DFT results

Ni5Al (Cmmm)
functional: DFT-r2SCAN
Al magnetic moment: -0.04 μB